Computed values

formula; symmetry; method; result
Hf2ZrAu4Sn4; I-42m; r2SCAN; "quadrupole asymmetry parameter for hafnium 0.00; electric field gradient (EFG) V_zz at zirconium nuclei -0.46 ×10²¹ V/m²; quadrupole asymmetry parameter for zirconium 0.00"
LaPd2Au3; Imm2; r2SCAN; "quadrupole asymmetry parameter for lanthanum 0.31; electric field gradient (EFG) V_zz at palladium nuclei -10.9 ×10²¹ V/m²; quadrupole asymmetry parameter for palladium 0.03"
CoRuIr2; I4/mmm; r2SCAN; "quadrupole asymmetry parameter for cobalt 0.00; electric field gradient (EFG) V_zz at ruthenium nuclei -1.01 ×10²¹ V/m²; quadrupole asymmetry parameter for ruthenium 0.00"
Hf2NbIr; P4/mmm; r2SCAN; "quadrupole asymmetry parameter for hafnium 0.00; electric field gradient (EFG) V_zz at niobium nuclei 8.16 ×10²¹ V/m²; quadrupole asymmetry parameter for niobium 0.00"